Simulation summary

Task: estimate the r²SCAN's bands fitted to HSE06's (with spin-orbit coupling) result for PoSe2 (P-3m1) (temperature: 600, bands: hse06, carriers: holes, doping: 19).
Answer: band gap of the bands used, in HSE06 with spin-orbit coupling 0.16 eV

Task: estimate the DFT (r2SCAN) result for Al4Au3Cu4 (I4/mmm).
Answer: reflectance (450 nm) 58 %, reflectance (550 nm) 60 %, reflectance (633 nm) 67 % and reflectance (650 nm) 69 %

Q: What does DFT (r2SCAN) give for BaTa8O14 (Pbam)?
A: The field gradient Vzz (Ba) is -5.36 ×10²¹ V/m², the field gradient's asymmetry (Ba) is 0.36, the quadrupole coupling size (Ba) is 30.6 MHz and the highest NQR line (Ba) is 15.6 MHz.

Task: estimate the r²SCAN+rVV10 shifted to the HSE06 gap result for C30H16N4 (P-1).
Answer: theoretical onset above band gap 0.06 eV, onset of direct absorption at 10 per μm 1.93 eV and efficiency of an ideal solar cell 0.5 μm thick by direct absorption 24.4 %

Task: estimate the DFT (r2SCAN) result for O vacancy in amorphous SiO2 (mean over sites) (remark: the same calculation in HSE06 failed its lab check; a learned potential made the glass).
Answer: transition level above valence band (+2/+1) 2.22 eV, transition level above valence band (+1/0) 1.18 eV, transition level above valence band (0/-1) 6.54 eV, transition level above valence band (-1/-2) 6.24 eV, transition level above valence band (+2/0) 1.70 eV and transition level above valence band (0/-2) 6.39 eV

Task: estimate the DFT (r2SCAN) result for IrNdSi(100) (P2_13) (top layer Ir, then Nd).
Answer: outer atoms move out from slab middle (Ir) -0.07 Å

Q: What does DFT (r2SCAN) give for Mg4TaPd5 (P4/mmm)?
A: The absorption of a small sphere in water (400 to 700 nm) is 25 μm²/μm³ and the absorption of a small sphere in water (700 to 1350 nm) is 4.3 μm²/μm³.

Task: estimate the DFT (r2SCAN) result for S8V5 (C2/m).
Answer: volume 17.8 Å³/atom

Q: What does r²SCAN+rVV10 give for C17H14CuN3S (P-1)?
A: The energy above hull is 221 meV/atom, the cohesive energy is 5.11 eV/atom and the density is 1.69 g/cm³.

Task: estimate the r²SCAN+rVV10 result for AlAs3NaSr2 (C2/m).
Answer: nearest neighbours (Al–As) 2.45 Å, nearest neighbours (As–As) 2.48 Å, nearest neighbours (Na–As) 2.76 Å and nearest neighbours (Sr–As) 3.09 Å

Q: What does DFT (r2SCAN) give for KNaLaTaO5 (P4/nmm)?
A: The mean Bader charge (K) is 0.86 e, the mean Bader charge (Na) is 0.87 e, the mean Bader charge (La) is 2.18 e, the mean Bader charge (Ta) is 2.82 e and the mean Bader charge (O) is -1.35 e.

Q: What does DFT (PBEsol) give for GaNiV(110) (I4mm) (thickness t = 3.8 Å)?
A: The density of states within about 0.2 eV of the Fermi level is 1.159 states/eV per atom.